When Y3Sb5O12 in No. 217 is calculated with DFT (r2SCAN), the density is 5.65 g/cm3, the E_hull (compound itself excluded from the hull) is -42 meV per atom and the cohesive energy (E_coh) is 5.37 eV per atom. We ran DFT (r2SCAN) on Na2(OH)I in P21/m and found that its O-site Vzz is 13.0 ×10²¹ V/m², its (Vxx − Vyy)/Vzz at the O site is 0.09, its magnitude of CQ(O) is 8.06 MHz, its frequency of the uppermost O NQR line is 2.41 MHz, its H-site Vzz is 4.46 ×10²¹ V/m² and its (Vxx − Vyy)/Vzz at the H site is 0.01.